ZnCdPb2Se4 (Pm, monoclinic); PBEsol; volume of the conventional unit cell (8 atoms): 243.5 Å³; volume per atom: 30.44 Å³
InTlGeCl3I3 (R3m, rhombohedral); PBE; unit cell volume (hexagonal axes): 996.3 Å³; number of formula units Z: 3